Computed values

ZnNaCs2F6 (Fm-3m)
functional: r²SCAN
cell volume per atom: 16.5 Å³ per atom

ordered Ge0.8Sn0.2Te (Immm)
functional: PET-OMAD-S (machine-learned potential)
cell volume per atom: 26.7 Å³ per atom

CeCuCd (P-62m)
functional: r²SCAN
calculated band gap: 0.00 eV

Pt2PdSb2 (R-3m)
functional: PET-OMat-S (machine-learned potential)
minimum optical phonon frequency ω_min at the Γ point (imaginary modes negative): 58.73 cm^-1

BaSi7P10 (P1)
functional: r²SCAN
elastic constant C11: 140 GPa
elastic constant C12: 30.7 GPa
elastic constant C13: 20.7 GPa
elastic constant C22: 116 GPa
elastic constant C23: 31.2 GPa
elastic constant C33: 117 GPa

BiAgP2S6 (P-1)
functional: r2SCAN+rVV10
vibrational Helmholtz free energy at 50 K: 43 meV/atom
vibrational Helmholtz free energy at 100 K: 39 meV/atom
vibrational Helmholtz free energy at 200 K: 21 meV/atom
vibrational Helmholtz free energy at 298 K: -7 meV/atom
vibrational Helmholtz free energy at 600 K: -131 meV/atom
vibrational Helmholtz free energy at 1000 K: -354 meV/atom

cubic NaF(100)/rhombohedral CuRhO2(10-14) heterojunction
functional: r2SCAN+rVV10 with HSE06 band edges
hole barrier from NaF into CuRhO2: -2.84 eV
electron barrier from CuRhO2 into NaF: 3.70 eV

Ru2Th (Fd-3m)
functional: r²SCAN
average Th vibrational frequency ωav: 80 cm^-1
average Ru vibrational frequency ωav: 124 cm^-1

Bi3Rh4Sr2 (Cmce)
functional: r²SCAN
interband imaginary permittivity ε″ at 3 eV: 9.7
interband imaginary permittivity ε″ at 5 eV: 8.3

AgPt2Hf (P4/mmm)
functional: r²SCAN
R(450 nm): 52 %
R(550 nm): 54 %
R(633 nm): 46 %
R(650 nm): 45 %

minyulite (KAl2(PO4)2F·4H2O)
functional: r2SCAN+rVV10
linear pressure coefficient of Eg: 77.2 meV/GPa
calculated volume deformation potential of the band gap aV: -4.63 eV
calculated direct-gap volume deformation potential aV: -5.18 eV
bulk modulus −V(∂P/∂V): 60.0 GPa

K2HgSnSe4 (I-42m)
functional: r2SCAN+rVV10
ΔEf: -0.88 eV per atom

Nb2RhO7 (Pnma)
functional: r2SCAN+rVV10
ΔEf: -2.30 eV per atom

In4PdLa (Cmcm), (100) face, terminated by In4PdLa over In4PdLa
functional: r²SCAN
γ_surf: 0.85 J/m^2

Sn5Co2La4 (Amm2), (001) face
functional: r²SCAN
remark: on the La side of (001), next to La
adsorption energy ΔE_ads of NH3 dissociated into neighboring fragments, calculated with r2SCAN: -0.80 eV

delafossite silver indium oxide, hole-type charge carriers
functional: r2SCAN + SOC
remark: The undoped crystal's own electrons and holes change the coefficient by 10 μV/K or more up to 10¹⁸ per cm³ at 600 K and up to 10¹⁹ at 900 K, and the second set's often at heavier doping and lower temperature too. Those values, of which some even have their sign reversed, hang on the gap, and on giving electrons and holes the same relaxation time. r2SCAN usually makes a gap too narrow. HSE06 gives these bands a gap of 1.61 eV
900 K Seebeck coefficient when doped to 1e+18 carriers per cubic centimeter: -126 uV/K
900 K Seebeck coefficient when doped to 1e+19 carriers per cubic centimeter: 423 uV/K
900 K Seebeck coefficient when doped to 1e+20 carriers per cubic centimeter: 428 uV/K
900 K Seebeck coefficient when doped to 1e+21 carriers per cubic centimeter: 231 uV/K

RhCo2La4 (I-42d)
functional: r²SCAN
DOS at the Fermi level: 0.82 per eV per atom

VO(PO4) (vanadyl phosphate) (C2/c)
functional: r²SCAN
effective hole mass mh along the reciprocal axis a*: 1.4 m_0
effective mass of holes in the c direction: 5.3 m_0
hole effective mass along b: 19 m_0

Al5Ag3 (P2/m)
functional: HSE
density of states N(E) averaged over approximately EF ± 0.4 eV: 0.257 states/eV per atom

zinc-blende beryllium polonide
functional: r2SCAN+rVV10
shear modulus G: 35 GPa
elastic modulus: 85 GPa

Al4Co2Sc3 (P-6), neutral point defect Co_Al (11-fold site), 27-atom simulation cell, with respect to the elemental phases
functional: MACE-MPA-0 (machine-learned potential)
formation enthalpy: 0.53 eV

chalcopyrite copper indium diselenide
functional: r2SCAN+D3
ΔEf: -0.53 eV per atom
observed: formation enthalpy = -200 kJ/mol, or -0.52 eV/atom

Ba2In2Si3O10S (Pca21)
functional: r²SCAN
compression modulus: 90 GPa

InRh2Y2 (Immm)
functional: r²SCAN
cell volume per atom: 21.3 Å³ per atom

InHfAu2 (Fm-3m), (331) face
functional: r²SCAN
vacuum work function: 4.61 eV

Mg4Pd2In5 (P2/m)
functional: r²SCAN
interband imaginary permittivity ε″ at 0.5 eV: 138
interband imaginary permittivity ε″ at 0.75 eV: 91
interband imaginary permittivity ε″ at 1 eV: 67
interband imaginary permittivity ε″ at 1.25 eV: 41
interband imaginary permittivity ε″ at 1.5 eV: 32
interband imaginary permittivity ε″ at 2 eV: 18

HfWSe2Te2 (P-6m2)
functional: HSE
density of states N(E) averaged over approximately EF ± 0.2 eV: 0.202 states/eV per atom

BiIn7 (Fm-3m)
functional: r²SCAN
remark: elastically unstable
ρ: 7.68 g cm⁻³

In5AuSe8 (C2)
functional: r2SCAN+rVV10
distance between the nearest indium and selenium atoms: 2.56 Å
distance between the nearest gold and selenium atoms: 2.58 Å

Ag5Br4Cl2 (C2/m)
functional: r2SCAN+rVV10
4d-projected electron count per Ag site in the occupied bands: 9.8
occupied Ag 4d band center relative to the Fermi level: -2.52 eV
4p-projected electron count per Br site in the occupied bands: 5.5
occupied Br 4p band center relative to the Fermi level: -2.49 eV
3p-projected electron count per Cl site in the occupied bands: 5.6
occupied Cl 3p band center relative to the Fermi level: -3.44 eV

carbon dioxide phase III
functional: r2SCAN+D3(BJ)
minimum optical phonon frequency ω_min at the Γ point (imaginary modes negative): 61.16 cm^-1

FeGeSe (P2_1/c)
functional: r2SCAN + SOC
valence-band spin splitting: 0.00 meV
linear spin-splitting coefficient for holes: 0.00 eV Å
conduction-band spin splitting: 0.00 meV
SOC-induced spin-splitting parameter α (conduction band): 0.00 eV Å